Formula & Space group & Functional & Cell volume V (Z = 4) [Å³] & Volume per atom [Å³] \\
\hline
cobalt zirconium silicide Co2ZrSi2 & Fmmm & SCAN & 262.5 & 13.13 \\